First-principles data

* AgBS$_2$ (R3c, rhombohedral): r²SCAN isochoric specific heat at 298 K 0.432 J/(g K)
* hocartite (Ag$_2$FeSnS$_4$): r²SCAN isochoric specific heat at 298 K 0.355 J/(g K)